compound; space group; theory; unscreened free-carrier plasma energy ħω_p [eV]; lowest of the three principal unscreened plasma energies [eV]; lowest volume plasmon energy E_p [eV]; plasmonic quality factor −ε_1/ε_2 at 633 nm; solar absorptance at zero transmittance [%]; visible light transmittance of a 10 nm film [%]
Ge3 La2 Pd4 Sn1; P-4m2; DFT (r2SCAN); 4.66; 3.44; 12.72; 0.31; 41; 38